DFT results

PBE+D3(BJ) gives WMoP2I2 in P-6m2 a volume of the conventional unit cell (6 atoms) of 118.5 Å³ and a volume per atom of 19.75 Å³. DFT-PBEsol gives spinel MgY2S4 a volume of the conventional unit cell of 1348 Å³ and a number of formula units Z of 8. MACE-MPA-0 (machine-learned potential) predicts that Zr2AgAuCd4 in Amm2 has a volume of the conventional unit cell of 334.2 Å³ and a number of atoms in the cell of 16. DFT-r2SCAN gives trigonal Nb2Ti in P-3m1 a volume of the conventional unit cell (12 atoms) of 213.4 Å³ and a volume per atom of 17.78 Å³. DFT (LDA) predicts that orthorhombic NbTiO4 in Cmmm has a volume of the conventional unit cell (12 atoms) of 129.7 Å³ and a volume per atom of 10.81 Å³. r2SCAN+D4 gives AgC4N3 in P21/m a volume of the conventional unit cell (Z = 2) of 245.6 Å³. DFT (LDA) gives BiSAt in P21/m a volume of the conventional unit cell of 206.2 Å³ and a number of formula units Z of 2. MACE-MPA-0 (machine-learned potential) predicts that rock-salt chromium nitride (remark: not the ground state) has a volume of the conventional unit cell (Z = 4) of 69.22 Å³ and a volume per atom of 8.652 Å³. GFN1-xTB (tight binding) predicts that Sn5Si4Ge in Cm has a volume of the conventional unit cell of 544.2 Å³, a number of atoms in the cell of 20 and a volume per atom of 27.21 Å³. DFT-HSE06 predicts that C14 zirconium dialuminide has a volume of the conventional unit cell (12 atoms) of 210.2 Å³ and a volume per atom of 17.52 Å³. DFT-HSE06 gives cubic Zr2Lu2S7 in Fd-3m a volume of the conventional unit cell of 2021 Å³ and a number of formula units Z of 8. PET-OMat-S (machine-learned potential) gives AgAl in P-6m2 a volume of the conventional unit cell of 33.65 Å³ and a number of formula units Z of 1.